formula, symmetry, functional, bulk modulus [GPa]
YNiSi2, "R-3m, rhombohedral", r2SCAN meta-GGA, 127